Simulation summary

* orthorhombic VOBr [Pmmn, #59], T = 300 K: r2SCAN+U+rVV10 κL along a in a single 100 nm grain 10 W/(m·K), intragrain lattice thermal conductivity along b for a grain size of 100 nm 10 W/(m·K), lattice thermal conductivity κL of an individual 100 nm crystallite along the c axis 0.59 W/(m·K)
* orthorhombic TlCuHfSeS2 [Cmcm, #63]: r²SCAN VB1–VB2 splitting 0.36 eV
* orthorhombic Fr4AuBr3 [Cmmm, #65], zinc dopant on a gold site (Zn(Au)), 1 out of 4: RS-DDH calculated widest DOS gap near the Fermi level EF 2.966 eV, total magnetic moment per cell 1 Bohr magnetons, maximum atom-resolved spin moment 0.088 Bohr magnetons
* Y6Te2Se [C2/m]: r2SCAN+rVV10 elastic stiffness constant C11 75.7 GPa, elastic stiffness constant C12 50.5 GPa, elastic stiffness constant C13 41.3 GPa, elastic stiffness constant C22 115 GPa, elastic stiffness constant C23 43.0 GPa, elastic stiffness constant C33 108 GPa
* orthorhombic SrCuO2(100) surface [Cmcm, #63], t_film = 5.4 Å: r²SCAN workfunction 3.0 eV
* MgGeN2 [Cm], Mg on Ge's site, site 2a at 0.75 0 0.27: r2SCAN with HSE06 band edges (remark: further charges may be stable) no-phonon line energy for electron trapping by the defect in charge state -1 1.68 eV, lattice reorganization energy λ (e⁻ capture, initial q = -1) 0.55 eV, average vibrational quantum for electron capture by a centre of charge -1 62 meV, lower bound on the Huang–Rhys factor S for electron capture in charge state -1 8.8, classical CC-diagram barrier to nonradiative electron trapping by a defect of charge -1 0.58 eV, emission peak energy for radiative electron capture in charge state -1 1.13 eV
* tetragonal LaSCl [P4/nmm, #129]: HSE06 calculated band gap 3.7 eV
* tetragonal ScMn2Al [P4mm, #99]: r²SCAN electric field gradient Vzz at Sc -0.04 ×10²¹ V/m², electric field gradient Vzz at Al -1.79 ×10²¹ V/m², EFG asymmetry parameter η at the Al site 0.00, magnitude of e²qQ/h at the Al site 6.33 MHz, highest nuclear quadrupole resonance frequency of aluminum 1.90 MHz
* monoclinic MnInTeO6 [Pc, #7]: r2SCAN+U and HSE06 maximum TSM electromechanical coupling k² 4.6 %, maximum e31,f of a clamped film 1.15 C/m2, maximum thin-film energy harvesting figure of merit 10.8 GPa
* cubic YAg3Ni4O12 [Im-3, #204]: r2SCAN+U real part of the dielectric function at 633 nm 5.5, absorptive part ε2 of the complex permittivity for 633 nm light 6.5
* rhombohedral In6ReO12 [R-3, #148]: r2SCAN shifted to the HSE06 gap ordinary refractive index at 589 nm 2.22, refractive index along the c axis at 589 nm 2.02
* rhombohedral Ba3GeO5 [R3m, #160]: r²SCAN (remark: has imaginary modes; without LO-TO splitting) ω_max(Γ) 763 1/cm